DFT results

| Formula | Space group | Method | Result |
|---|---|---|---|
| Ac$_{2}$Cu$_{2}$O$_{2}$SeS | Imma | DFT-PBEsol | volume of the conventional unit cell (32 atoms) 579.1 Å³ |
| Ba$_{2}$CuSnS$_{5}$ | Cmc2$_{1}$ | r2SCAN+rVV10 | volume of the conventional unit cell 901.4 Å³; number of atoms in the cell 36 |
| KLiTe | P6$_{3}$/mmc | DFT-PBE | volume of the conventional unit cell (6 atoms) 191.2 Å³ |
| Bi$_{2}$OS$_{2}$ | P4/nmm | r2SCAN+D4 | volume of the conventional unit cell 217.5 Å³; number of atoms in the cell 10; volume per atom 21.75 Å³ |